{"compound": "BHf4Ni", "space_group": "No. 12", "method": "DFT-r2SCAN", "density [g/cm³]": 12.61, "energy above competing phases [meV/atom]": 59, "cohesive energy [eV/atom]": 6.42, "states at Fermi level [per eV per atom]": 0.70}